{"compound": "SrAuF4", "space_group": "I4/mcm", "method": "r2SCAN", "square root of the c-axis mean-square displacement (MSD) of Sr at 298 K [Å]": 0.099, "root mean square atomic displacement (Sr, ⊥ c, 298 K) [Å]": 0.093, "square root of the c-axis mean-square displacement (MSD) of Au at 298 K [Å]": 0.084, "root mean square atomic displacement (Au, ⊥ c, 298 K) [Å]": 0.097, "square root of the c-axis mean-square displacement (MSD) of F at 298 K [Å]": 0.126, "root mean square atomic displacement (F, ⊥ c, 298 K) [Å]": 0.124}